Computed values

Formula, Space group, Method, Result
tetragonal HfV4N5, "I4/m, no. 87", PBEsol, unit cell volume (Z = 2) 184.0 Å³; volume per atom 9.199 Å³
monoclinic Sr6Ag3Au, "P2_1/m, no. 11", r2SCAN, unit cell volume 733.8 Å³; number of formula units Z 2